* CaZn2PBr3 (Pm): r2SCAN length of lattice vector a 6.392 Å, lattice parameter b 4.173 Å, c-axis lattice parameter 7.305 Å, mass density 3.763 g/cm3, mean nearest-neighbour distance 2.480 Å, β angle of the conventional unit cell 90.06 deg